Calculated properties

At the r²SCAN+rVV10 level, a film of TiSi (001) (Pnma) on FeP₂ (010) (Pnnm) (remark: this method failed a lab check: work of separation) shows a work of separation of 2.17 J/m^2.
According to r2SCAN, SrFePu₂N₄ in Cmcm has an absolute local spin moment on Fe including SOC of 2.91 μ_B and an absolute local spin moment on Pu including SOC of 3.44 μ_B.
At the r2SCAN level, RbGaSiO₄ in P31c shows a computed VBM–CBM gap of 4.71 eV.
According to r2SCAN, Pb₂MgReO₆ in Fm3̄m has an unscreened Drude plasma energy of 2.34 eV, a ħω of the lowest plasmon of 0.92 eV, a transparency window width above the plasmon energy of 1.95 eV, a solar absorptance of an opaque sample of 76 %, a daylight transmittance of a 10 nm film of 87 % and a mean imaginary part of the interband dielectric function from 800 to 2500 nm of 0.03.
At the r2SCAN level, the (111) face of LaRhHg in Cmcm shows a WF of 3.43 eV.
According to r2SCAN, NiIrPt in P4/nmm has a plasma frequency ωp of 6.07 eV, a root mean square (RMS) electron velocity on the Fermi surface of 4.31 ×10⁵ m/s, a ρλ of 6.39 ×10⁻¹⁶ Ω m², a min. plasma freq. of 5.10 eV, a plasma frequency along the direction where it is highest of 6.50 eV and a ρλ product along the best axis of 5.55 ×10⁻¹⁶ Ω m².
At the r2SCAN level, As₄S in Pmma shows a density ρ of 4.03 g/cm³ and a cohesive energy (E_coh) of 2.91 eV/atom. In experiments on As4S (duranusite, Pmna), the density is 4.5 g/cm³ (calculated from cell, X-ray).
According to PET-OMAD-S (machine-learned potential), In₃Ga₂SbAs₄ in Cm has a Debye temperature (elastic) of 239.9 K.
According to r2SCAN, Ca₂Au₂Ga₃ in C2/m (remark: metallic, and in good metals electrons carry most of the heat) has a B/G of 2.29, a longitudinal elastic wave velocity (vl) of 3.75 km/s, a shear-wave speed cs of 1.97 km/s, an average sound speed v_avg of 2.20 km/s, a T_Debye of 240 K and a κph,min of 0.57 W m⁻¹ K⁻¹.
According to HSE06, BaLaF6 in P-1 has a magnitude of the largest F magnetic moment within atomic spheres of 0.61 μ_B.
At the DD-r²SCANH level, cubic perovskite SrSiO₃ (under 5 GPa pressure) shows a computed VBM–CBM gap of 6.62 eV.
According to r²SCAN+rVV10, NbWSeS3 in Pm has a density of states at the Fermi level of 0.38 per eV per atom.